DFT results

TaNb2C3 in P4/nmm, (100) surface, 4.7 Å film; optB88-vdW (remark: doubtful: it includes the strain energy of another functional's geometry); E_surf: 3.6 J/m2
Cs2Cd2ZnSnSb4 in C222; HSE06; formation energy from the elements: -0.3 eV per atom